## PdCo in P-3m1
PBEsol results
volume of the unit cell: 50.74 Å³
number of atoms in the cell: 4

## LiUI6 in P-31m
r²SCAN+rVV10 results
conventional cell volume: 319.4 Å³
number of formula units Z: 1

## TiRu₂P₃ in P2₁/m
r²SCAN+rVV10 results
unit cell volume (Z = 4): 337.7 Å³
volume per atom: 14.07 Å³

## InSe₂ in P3̄m1
HSE06 results
volume of the conventional unit cell: 71.83 Å³
number of formula units Z: 1